First-principles data

Within Boltzmann equation in r²SCAN+U, V2W3O14 in P2/c is found to have a r2SCAN+U coherence fraction κ_C/(κ_P + κ_C) at 300 K of 21 %, a lattice thermal conductivity anisotropy κ_max/κ_min at 300 K (r2SCAN+U, BTE) of 1.67, a smallest principal value of the lattice thermal conductivity tensor at 300 K from the Boltzmann transport equation with r²SCAN+U of 2.43 W m-1 K-1, a mean relative phonon linewidth at 300 K (r2SCAN+U) of 2.9 % and a directionally averaged κ_L at 300 K (BTE, r2SCAN+U) of 3.46 W m-1 K-1.